crystal	symmetry	case	functional	result
Sn2S3Te	P3m1	-	rev-vdW-DF2	lowest optical phonon at the zone centre (negative if imaginary) 29.60 cm⁻¹
rhombohedral SnSe2	R-3m	-	rVV10	lowest optical phonon at the zone centre (negative if imaginary) 93.98 cm⁻¹
orthorhombic Ga3PAsN	Imm2	-	DFT-r2SCAN	lowest optical phonon at the zone centre (negative if imaginary) 81.63 cm⁻¹; mean lattice thermal conductivity at 300 K 17.89 W/(m K); mean lattice thermal conductivity at 300 K with a single isotope of each element 18.17 W/(m K)
tetragonal LaRh2Si2C	I4/mmm	fixed LaRh2Si2N cell	DFT-HSE06	lowest optical phonon at the zone centre (negative if imaginary) 105.3 cm⁻¹
orthorhombic Hf2SnSiO8	Cmm2	-	DFT-r2SCAN	lowest optical phonon at the zone centre (negative if imaginary) 77.50 cm⁻¹
trigonal Ag2CuAl9	P-3m1	-	HSE12s	lowest optical phonon at the zone centre (negative if imaginary) 44.99 cm⁻¹
cubic Sc3InO	Pm-3m	-	DFT (LDA)	lowest optical phonon at the zone centre (negative if imaginary) 158.5 cm⁻¹
monoclinic Cu2ZnAl2Se5	Cm	-	MACE-MPA-0 (machine-learned potential)	lowest optical phonon at the zone centre (negative if imaginary) 46.80 cm⁻¹
SrAg2Zn	R3m	-	DFT-PBEsol	lowest optical phonon at the zone centre (negative if imaginary) 58.53 cm⁻¹; resistivity from phonons at 300 K (in the basal plane) 10.43 μΩ cm; resistivity from phonons at 300 K (along c) 36.27 μΩ cm; electron-phonon coupling constant λ 0.414; electrons' mean free path at 300 K 9.809 nm
hexagonal ScHf5	P-62m	-	PET-OMAD-S (machine-learned potential)	lowest optical phonon at the zone centre (negative if imaginary) 86.05 cm⁻¹
Hf2Mo3Pt	R-3m	-	rev-vdW-DF2	lowest optical phonon at the zone centre (negative if imaginary) 75.52 cm⁻¹
rhombohedral KLi2Bi	R-3m	-	PET-OMAD-S+D3(BJ) (machine-learned potential)	lowest optical phonon at the zone centre (negative if imaginary) 84.25 cm⁻¹; mean lattice thermal conductivity at 300 K 2.861 W/(m K); lattice thermal conductivity across the c axis at 300 K 3.687 W/(m K); lattice thermal conductivity along the c axis at 300 K 1.208 W/(m K); mean lattice thermal conductivity at 300 K with a single isotope of each element 2.888 W/(m K)